## Cr₂F₇ (chromium fluoride) (P1̄)
r²SCAN results
density: 3.83 g/cm³
energy above competing phases: 48 meV/atom
cohesive energy: 4.29 eV/atom

## PuCo₃ intermetallic (C2/m)
r²SCAN results
density: 12.19 g/cm³
energy above competing phases: -11 meV/atom
cohesive energy: 4.41 eV/atom
states at Fermi level: 1.18 per eV per atom

## Na₃Mn₂SbO₆ (C2/m)
r²SCAN results
density: 4.70 g/cm³
energy above competing phases: 43 meV/atom
cohesive energy: 4.32 eV/atom

## hexagonal SrNiO3 (P63/mmc)
r²SCAN results
density: 5.44 g/cm³
cohesive energy: 4.93 eV/atom

## Ba₂InBSe₅ (Pmc2₁)
r²SCAN results
density: 4.83 g/cm³
energy above competing phases: 16 meV/atom
cohesive energy: 4.17 eV/atom

## BiSeCl (Pnma)
r²SCAN+D4 results
density: 5.75 g/cm³
energy above competing phases: 18 meV/atom

## Tl2FeVS4 (P4222)
r²SCAN results
density: 5.46 g/cm³
energy above competing phases: 14 meV/atom
cohesive energy: 3.92 eV/atom

## Na₂ZnCl₄ (sodium zinc chloride) (I4̄2m)
r²SCAN results
density: 2.38 g/cm³

## Ba2CaPbF8 (I4/mmm)
r²SCAN results
density: 5.34 g/cm³
energy above competing phases: 35 meV/atom
cohesive energy: 5.09 eV/atom

## La₄PTe₃ (Pm3̄m)
PBEsol results
density: 6.451 g/cm³
mean distance to the nearest neighbour: 3.148 Å
lattice constant a: 6.296 Å
mean distance from Te to its 6 nearest neighbours: 3.148 Å
mean distance from P to its 6 nearest neighbours: 3.148 Å

## RbSnF3 (R3m)
r²SCAN results
density: 4.04 g/cm³
cohesive energy: 3.95 eV/atom

## SrLuCuTe₃ (strontium lutetium copper telluride) (Cmcm)
r²SCAN results
density: 6.72 g/cm³
energy above competing phases: -10 meV/atom
cohesive energy: 4.16 eV/atom